orthorhombic Ru3Ni2 [Cmmm]
functional: PBEsol
lowest zone-centre optic mode frequency (negative when imaginary): 105.8 cm-1